Computed values

DFT-PBEsol predicts that L12 TiZn3 has a unit cell volume of 57.49 Å³ and a number of formula units Z of 1. DFT-PBE predicts that hexagonal ErRuSn in P-62m has a unit cell volume (Z = 3) of 187.0 Å³. DFT-PBEsol predicts that monoclinic HfSi2Ti2Zr in Cm has a unit cell volume of 202.7 Å³, a number of formula units Z of 2 and a volume per atom of 16.89 Å³. DFT (r2SCAN) gives triclinic CoFe2Ni3 in P1 a unit cell volume of 66.25 Å³, a number of atoms in the cell of 6 and a volume per atom of 11.04 Å³. DFT-PBEsol predicts that cubic BaGeSr in F-43m has a unit-cell volume (12 atoms) of 470.3 Å³. DFT-PBEsol gives half-Heusler ErNiSb in F-43m a unit cell volume of 245.0 Å³ and a number of atoms in the cell of 12. PET-OMAD-S (machine-learned potential) predicts that hexagonal AuGaSc in P-62m has a unit cell volume of 159.9 Å³, a number of formula units Z of 3 and a volume per atom of 17.77 Å³. DFT-PBEsol predicts that Mg2SnSiAs4 in I-4 has a volume of the unit cell of 406.9 Å³, a number of formula units Z of 2 and a volume per atom of 25.43 Å³. DFT (r2SCAN) predicts that monoclinic BGa3NP3 in Cm has a cell volume (16 atoms) of 252.9 Å³. DFT (r2SCAN) predicts that HfPt5Ga2 in I4/mmm has a unit-cell volume of 245.8 Å³, a number of atoms in the cell of 16 and a volume per atom of 15.36 Å³. DFT (r2SCAN) gives ZrPt2Cu2 in C2/m a unit-cell volume (10 atoms) of 149.7 Å³. r2SCAN+rVV10 gives monoclinic Hg2S3TeZn2 in C2 a unit cell volume of 387.7 Å³ and a number of formula units Z of 2. DFT (r2SCAN) predicts that monoclinic CuLa6Ni3 in P21/m has a volume of the conventional unit cell of 557.4 Å³ and a number of formula units Z of 2. DFT-PBEsol gives monoclinic GeSi2 in C2/m a conventional cell volume (Z = 4) of 251.8 Å³ and a volume per atom of 20.98 Å³. r2SCAN+rVV10 gives AgAu in P4/mmm a unit cell volume of 34.01 Å³ and a number of formula units Z of 1. SevenNet-l3i5+D3(BJ) (machine-learned potential) predicts that tetragonal AsLiOSr2 in P4/mmm has a cell volume V of 103.6 Å³ and a number of formula units Z of 1. r2SCAN+rVV10 predicts that NaTi2NbS6 in P-31m has a unit cell volume of 208.5 Å³ and a number of formula units Z of 1. DFT (r2SCAN) gives tetragonal CaGe2Ir2 in I4/mmm a unit cell volume (10 atoms) of 179.2 Å³ and a volume per atom of 17.92 Å³. DFT-PBEsol predicts that orthorhombic Al5CoCu2NiRu in Amm2 has a unit-cell volume of 247.4 Å³ and a number of atoms in the cell of 20. DFT (r2SCAN) predicts that cubic Co16Ge7Hf6 in Fm-3m has a unit cell volume (116 atoms) of 1520 Å³. vdW-DF-cx gives trigonal AlCd6SnZr10 in P-31m a unit cell volume of 383.6 Å³ and a number of atoms in the cell of 18. DFT-PBEsol gives cubic GaMn2S4 in Fd-3m (remark: not the ground state) a volume of the unit cell (Z = 8) of 989.9 Å³. MACE-MPA-0 (machine-learned potential) predicts that monoclinic AuCu3Pd in C2/c has a unit-cell volume of 279.4 Å³ and a number of formula units Z of 4. PET-OMat-S (machine-learned potential) gives trigonal In3N2P in P3m1 a conventional cell volume (Z = 2) of 230.4 Å³.